Computed values

Sb(01-12)/ML HfS2
functional: r²SCAN+rVV10
rigid work of separation: 0.356 J m-2
work function Φ of the contact: 4.309 eV

In(001)/ML ZrSe2
functional: r²SCAN+rVV10
rigid work of separation: 0.495 J m-2
interfacial separation d_int: 3.005 Å
work function Φ of the contact: 4.079 eV
change in E_vac after adding the 2D layer: 1.014 eV